Simulation summary

- orthorhombic TaNbSi2 (space group Cmmm): PET-MAD-S 1.6 (machine-learned potential) volume of the unit cell 126.6 Å³, number of formula units Z 2
- monoclinic Hg3Zn3La2Si2 (space group C2): GGA-PBEsol volume of the unit cell 406.6 Å³, number of formula units Z 2, volume per atom 20.33 Å³
- WRuRhPt (space group Pmmm): r2SCAN meta-GGA volume of the unit cell 57.62 Å³, number of atoms in the cell 4
- tetragonal Os2ErSi2 (space group I4/mmm): GGA-PBEsol volume of the unit cell (10 atoms) 163.6 Å³, volume per atom 16.36 Å³
- rhombohedral InMoO2 (space group R-3m): r2SCAN meta-GGA volume of the unit cell (hexagonal axes) 156.1 Å³, number of formula units Z 3
- MoPN3 (space group Amm2): MACE-MPA-0 (machine-learned potential) volume of the unit cell (10 atoms) 140.8 Å³, volume per atom 14.08 Å³
- Cu2IrO5 (space group C2/c): r2SCAN meta-GGA volume of the unit cell 330.6 Å³, number of formula units Z 4
- orthorhombic Au2SbO3 (space group Pmmm): r²SCAN+rVV10 volume of the unit cell 88.14 Å³, number of formula units Z 1
- monoclinic K3RbTe2Br8I4 (space group Pm): GGA-PBEsol volume of the unit cell 657.2 Å³, number of atoms in the cell 18
- Ca3SiO (space group Pnma): GGA-PBEsol volume of the unit cell (Z = 4) 406.7 Å³
- monoclinic TiB3N4 (space group Pm): GFN1-xTB (tight binding) volume of the unit cell 57.65 Å³, number of atoms in the cell 8
- tetragonal Au2Pd5Ti (space group P4/mmm): r2SCAN meta-GGA volume of the unit cell (Z = 1) 123.9 Å³
- monoclinic Ti2NbTeSe5 (space group Cm): rVV10 volume of the unit cell 435.2 Å³, number of formula units Z 2
- tetragonal VRb4Se4 (space group P42/nmc): r²SCAN+rVV10 volume of the unit cell (18 atoms) 640.3 Å³
- tetragonal NbVO4 (space group I41md): PET-OMat-S (machine-learned potential) volume of the unit cell 279.5 Å³, number of formula units Z 4
- hexagonal lanthanum dialuminide (space group P6/mmm): DFT-LDA volume of the unit cell 68.99 Å³, number of atoms in the cell 3
- monoclinic TaInP2O8 (space group C2/m): HSE06 hybrid DFT volume of the unit cell 395.3 Å³, number of formula units Z 2
- TlCu31O48 (space group R3): r²SCAN+U volume of the unit cell (hexagonal axes, Z = 3) 2294 Å³, volume per atom 9.560 Å³
- hexagonal CuNiSrSi (space group P63mc): PET-OMat-S (machine-learned potential) volume of the unit cell (Z = 2) 153.3 Å³
- orthorhombic VHgCl3 (space group Cmcm): r²SCAN+U+rVV10 volume of the unit cell (Z = 4) 520.4 Å³
- orthorhombic NiMoB2 (space group Pnma): MACE-MPA-0 (machine-learned potential) volume of the unit cell (Z = 4) 146.3 Å³
- triclinic Al4Mg5Na2P8 (space group P1): r2SCAN meta-GGA volume of the unit cell (Z = 1) 393.7 Å³
- orthorhombic TlCdAs (space group Pnma): r²SCAN+rVV10 volume of the unit cell (12 atoms) 300.4 Å³
- trigonal Cd2SeTe (space group P3m1): GGA-PBEsol volume of the unit cell 124.3 Å³, number of atoms in the cell 4